Computed values

ThCmO4 [I41/amd] by r2SCAN → electron effective mass for density of states calculations 12 m₀, effective DOS N_c (T = 300 K) 1.1e+21 cm^-3, energy separation to the next conduction band of the same spin 2.76 eV, valence-band hole effective mass 1.7 m₀, DOS effective mass m*_DOS (holes) 4.9 m₀, VB effective density of states at 300 K 2.7e+20 cm^-3
Cs₃Mn₂Cl₇ [I4/mmm, #139] by r2SCAN+U+rVV10 → electron effective mass for density of states calculations 1.9 m₀, effective DOS N_c (T = 300 K) 6.5e+19 cm^-3, energy separation to the next conduction band of the same spin 0.00 eV, valence-band hole effective mass 6.9 m₀, DOS effective mass m*_DOS (holes) 8.5 m₀, VB effective density of states at 300 K 6.2e+20 cm^-3
CsCuO₂ [Cmcm, #63] by r2SCAN → electron effective mass for density of states calculations 7.7 m₀, effective DOS N_c (T = 300 K) 5.3e+20 cm^-3, energy separation to the next conduction band 0.00 eV, valence-band hole effective mass 2.9 m₀, DOS effective mass m*_DOS (holes) 7.3 m₀, VB effective density of states at 300 K 5e+20 cm^-3
Cs₂RbAl₃F₁₂ [R-3m, #166] by r2SCAN → electron effective mass for density of states calculations 0.49 m₀, effective DOS N_c (T = 300 K) 8.6e+18 cm^-3, energy separation to the next conduction band 1.71 eV, valence-band hole effective mass 15 m₀, DOS effective mass m*_DOS (holes) 31 m₀, VB effective density of states at 300 K 4.3e+21 cm^-3
Gd₂TiMoO₈ [I-4, #82] by r2SCAN → electron effective mass for density of states calculations 5.4 m₀, effective DOS N_c (T = 300 K) 3.1e+20 cm^-3, energy separation to the next conduction band of the same spin 0.14 eV, spin splitting between the conduction band edges 0.02 eV, valence-band hole effective mass 4.9 m₀, DOS effective mass m*_DOS (holes) 10 m₀
SrNb₂O₃(PO₄)₂ [R-3m, #166] by r2SCAN → electron effective mass for density of states calculations 1.2 m₀, effective DOS N_c (T = 300 K) 3.4e+19 cm^-3, energy separation to the next conduction band 0.15 eV, valence-band hole effective mass 2.9 m₀, DOS effective mass m*_DOS (holes) 8.9 m₀, VB effective density of states at 300 K 6.6e+20 cm^-3
Na₂PrSmSe₄ [P2/m, #10] by r2SCAN+rVV10 → electron effective mass for density of states calculations 0.89 m₀, effective DOS N_c (T = 300 K) 2.1e+19 cm^-3, energy separation to the next conduction band 0.03 eV, valence-band hole effective mass 1.1 m₀, DOS effective mass m*_DOS (holes) 3.5 m₀, VB effective density of states at 300 K 1.6e+20 cm^-3
NiSc₂TiO₆ [R3, #146] by r2SCAN+U → electron effective mass for density of states calculations 11 m₀, effective DOS N_c (T = 300 K) 9.6e+20 cm^-3, energy separation to the next conduction band of the same spin 0.03 eV, valence-band hole effective mass 13 m₀, DOS effective mass m*_DOS (holes) 22 m₀, VB effective density of states at 300 K 2.6e+21 cm^-3
NaNp₂F₉ [Pnma, #62] by r2SCAN → electron effective mass for density of states calculations 8.2 m₀, effective DOS N_c (T = 300 K) 5.8e+20 cm^-3, energy separation to the next conduction band of the same spin 0.00 eV, spin splitting between the conduction band edges 0.96 eV, valence-band hole effective mass 18 m₀, DOS effective mass m*_DOS (holes) 12 m₀
Rb₂TlNiF₆ [R-3, #148] by r2SCAN+U → electron effective mass for density of states calculations 1.0 m₀, effective DOS N_c (T = 300 K) 2.5e+19 cm^-3, energy separation to the next conduction band of the same spin 0.00 eV, valence-band hole effective mass 2.1 m₀, DOS effective mass m*_DOS (holes) 3.2 m₀, VB effective density of states at 300 K 1.4e+20 cm^-3
La₂H₂TeS [P-3m1, #164] by r2SCAN → electron effective mass for density of states calculations 0.43 m₀, effective DOS N_c (T = 300 K) 7e+18 cm^-3, energy separation to the next conduction band 0.41 eV, valence-band hole effective mass 1.7 m₀, DOS effective mass m*_DOS (holes) 2.9 m₀, VB effective density of states at 300 K 1.3e+20 cm^-3
Rb₂KTiCl₆ [Immm, #71] by r2SCAN+U+rVV10 → electron effective mass for density of states calculations 3.1 m₀, effective DOS N_c (T = 300 K) 1.4e+20 cm^-3, energy separation to the next conduction band of the same spin 0.02 eV, spin splitting between the conduction band edges 0.62 eV, valence-band hole effective mass 5.9 m₀, DOS effective mass m*_DOS (holes) 3.1 m₀
Li₂MnV(PO₄)₂ [P2₁/m, #11] by r2SCAN+U → electron effective mass for density of states calculations 0.59 m₀, effective DOS N_c (T = 300 K) 1.1e+19 cm^-3, energy separation to the next conduction band of the same spin 0.49 eV, valence-band hole effective mass 13 m₀, DOS effective mass m*_DOS (holes) 13 m₀, VB effective density of states at 300 K 1.2e+21 cm^-3
CsTaN₂ [I-42d, #122] by r2SCAN → electron effective mass for density of states calculations 0.77 m₀, effective DOS N_c (T = 300 K) 1.7e+19 cm^-3, energy separation to the next conduction band 0.14 eV, valence-band hole effective mass 0.76 m₀, DOS effective mass m*_DOS (holes) 2.0 m₀, VB effective density of states at 300 K 7.2e+19 cm^-3
RbGa(HPO₃)₂ [P6₃mc, #186] by r2SCAN → electron effective mass for density of states calculations 0.59 m₀, effective DOS N_c (T = 300 K) 1.1e+19 cm^-3, energy separation to the next conduction band 0.18 eV, valence-band hole effective mass 1.9 m₀, DOS effective mass m*_DOS (holes) 3.7 m₀, VB effective density of states at 300 K 1.8e+20 cm^-3
Sr₂ZnSbP [P2₁/m, #11] by r2SCAN+rVV10 → electron effective mass for density of states calculations 1.7 m₀, effective DOS N_c (T = 300 K) 5.7e+19 cm^-3, energy separation to the next conduction band 0.00 eV, valence-band hole effective mass 0.24 m₀, DOS effective mass m*_DOS (holes) 0.38 m₀, VB effective density of states at 300 K 5.8e+18 cm^-3